Calculated properties

r2SCAN+U+rVV10 predicts that monoclinic Fe(SO4)2 [C2/m] has an EFG V_zz (Fe) of -5.30 ×10²¹ V/m², an iron electric field gradient (EFG) asymmetry parameter of 0.88, an EFG V_zz (S) of -5.06 ×10²¹ V/m², a sulfur electric field gradient (EFG) asymmetry parameter of 0.43, a S quadrupolar coupling constant C_Q (absolute value) of 8.49 MHz and a highest S NQR frequency of 4.38 MHz.
PBEsol predicts that a film, in (010) orientation, of W2MoVO8 (about 10 Å thick (on the ordered crystal's own axes)) (remark: doubtful) has an E_vac − E_F of 5.0 eV.
r2SCAN+rVV10 predicts that orthorhombic Y2TeSe2 [Immm] has a V/N of 32 Å^3/atom.
r2SCAN+rVV10 predicts that monoclinic Tl3AgU2Te6 [C2/m] has a charge-current spin polarization P_j of 100 %.
HSE06 predicts that orthorhombic Sr3AsN [Pnma] has a theoretical energy gap of 1.6 eV.
r2SCAN gives tetragonal Hf2NbC3 [I4/mmm] a near-Fermi-level density of states (DOS, window half-width ≈ 0.4 eV) of 0.219 states/eV per atom.
rVV10 predicts that an isolated sheet of monoclinic PtSn2Nb2S10 [Cm] (1 layer) has a formation enthalpy of -0.6 eV atom⁻¹.
r2SCAN + spin-orbit coupling gives NbMn2Pt3 [P4/mmm] an anisotropy constant K of 1.40 MJ/m³ and a magnetocrystalline anisotropy (MCA) of 0.40 meV per magnetic atom.
r2SCAN gives orthorhombic Sr3Ni2As3 [Cmcm] an avg. Im ε_inter for λ from 800 to 2500 nm of 12.
r2SCAN predicts that rhombohedral Rb6IrF12 [R-3] has a magnetic moment on the iridium atom of 0.95 Bohr magnetons.
r2SCAN+rVV10 predicts that cubic FeNi3(111)/rhombohedral MgTiO3(0001) has a minimum interfacial distance of 2.33 Å and an interface dipole potential step ΔV of 2.02 eV.
Boltzmann equation in PET-MAD, on a structure that the potential relaxed and DFT didn't, with Ga's mass set to 52 predicts that Ga2SiO5 [P-1] (temperature: 600, mass of: Ga, mass: 52.0) has an average κ_L at 600 K (MLIP, BTE, one element's mass modified) of 4.01 W/(m·K), a κ_L along the highest-κ_L direction with one element's mass modified (BTE, MLIP, 600 K) of 4.46 W/(m·K), a smallest eigenvalue of κ_lat (MLIP, phonon BTE, T = 600 K, one element's mass altered) of 3.63 W/(m·K), a ratio of maximum to minimum directional lattice thermal conductivity at 600 K from the Boltzmann transport equation with a machine learning potential and a modified atomic mass for one element of 1.23, a mean lattice thermal conductivity κ_l at 600 K from Boltzmann transport using an ML potential, with all elements monoisotopic and one assigned a different mass of 4.01 W/(m·K) and a phonon ⟨Γ/ω⟩ at 600 K (MLIP, BTE, modified mass for one element) of 3.67 %.